DFT results

Calculations on Ba$_{2}$MnTeO$_{6}$ (Fm$\bar{3}$m, #225) with r2SCAN+U yield a magnetic moment per formula unit of 0.00 μB.
Calculations on RuCo intermetallic (P3m1, #156) with PBEsol (remark: another spin order may be lower) yield a net moment per formula unit of 1.30 μB.